Calculations on trigonal ordered Sn0.25Si0.75 (P3m1, trigonal) with PBEsol yield a volume of the conventional unit cell (4 atoms) of 93.61 Å³.
With r2SCAN+rVV10, we obtain for trigonal HfMoSe3Te (P3m1, trigonal) a volume of the conventional unit cell of 143.1 Å³ and a number of atoms in the cell of 6.
With PBEsol+D3, we obtain for InGaAs2 (P3m1) a volume of the conventional unit cell (4 atoms) of 101.7 Å³.
Calculations on orthorhombic HfTi3N2 (Imma, orthorhombic) with r2SCAN yield a volume of the conventional unit cell of 313.7 Å³ and a number of formula units Z of 4.
With r2SCAN, we obtain for tetragonal Sc3MnRu2 (P4/mmm, tetragonal) a volume of the conventional unit cell (Z = 1) of 104.4 Å³.
With vdW-DF3-opt1, we obtain for C15 NaPt2 (Fd-3m) a volume of the conventional unit cell of 422.3 Å³, a number of atoms in the cell of 24 and a volume per atom of 17.59 Å³.
With PBEsol, we obtain for hexagonal Sc5Ir3 (P6_3/mcm, hexagonal) a volume of the conventional unit cell of 296.6 Å³ and a number of formula units Z of 2.
Calculations on rhombohedral CuNbWO6 (R3, rhombohedral) with r2SCAN+U yield a volume of the conventional unit cell (hexagonal axes, Z = 3) of 324.3 Å³ and a volume per atom of 12.01 Å³.
With r2SCAN, we obtain for monoclinic Na4Hg4TeSe3 (Cm, monoclinic) a volume of the conventional unit cell of 716.9 Å³ and a number of formula units Z of 2.
Calculations on rhombohedral LaPdAg2In4 (R-3m, rhombohedral) with r2SCAN yield a volume of the conventional unit cell (hexagonal axes, Z = 3) of 540.2 Å³.
With PBEsol, we obtain for tetragonal Sc4ZrNi5 (P4/mmm, tetragonal) a volume of the conventional unit cell of 153.9 Å³ and a number of formula units Z of 1.
Calculations on Tl2InSbS4 (I-42m) with PBE yield a volume of the conventional unit cell (16 atoms) of 483.6 Å³.
Calculations on monoclinic MgZn2O3 (Cc, monoclinic) with r2SCAN yield a volume of the conventional unit cell of 283.2 Å³ and a number of formula units Z of 4.
With r2SCAN, we obtain for orthorhombic Li2NdPt3In3 (Amm2, orthorhombic) a volume of the conventional unit cell of 374.6 Å³ and a number of formula units Z of 2.
Calculations on cubic Sc6Ir2O (Fm-3m, cubic) with r2SCAN yield a volume of the conventional unit cell (Z = 4) of 633.6 Å³ and a volume per atom of 17.60 Å³.
Calculations on triclinic H2InCl5 (P1, triclinic) with rVV10 yield a volume of the conventional unit cell (8 atoms) of 186.9 Å³.
With MEAM (force field), we obtain for FeCo7 (Fm-3m) a volume of the conventional unit cell of 358.2 Å³ and a number of atoms in the cell of 32.
With LDA, we obtain for SrCaZnN2 (Cmcm) a volume of the conventional unit cell of 331.8 Å³ and a number of atoms in the cell of 20.
Calculations on monoclinic Hg8S6TeSe (Pm, monoclinic) with PET-OMat-S (machine-learned potential) yield a volume of the conventional unit cell of 457.6 Å³ and a number of formula units Z of 1.
Calculations on triclinic Cs2PbO2 (P-1, triclinic) with r2SCANh yield a volume of the conventional unit cell (20 atoms) of 574.0 Å³ and a volume per atom of 28.70 Å³.
Calculations on hexagonal KAlGe (P-6m2, hexagonal) with PBEsol+D3(BJ) yield a volume of the conventional unit cell (3 atoms) of 81.67 Å³.
With SevenNet-0 (machine-learned potential), we obtain for cubic ScAg5 (F-43m, cubic) a volume of the conventional unit cell (24 atoms) of 463.9 Å³.
Calculations on orthorhombic Zn6SeTe5 (Cmmm, orthorhombic) with PET-MAD-S 1.6 (machine-learned potential) yield a volume of the conventional unit cell (Z = 2) of 548.3 Å³ and a volume per atom of 22.84 Å³.
With PET-OMAD-S (machine-learned potential), we obtain for rock-salt LuS a volume of the conventional unit cell of 150.1 Å³, a number of formula units Z of 4 and a volume per atom of 18.76 Å³.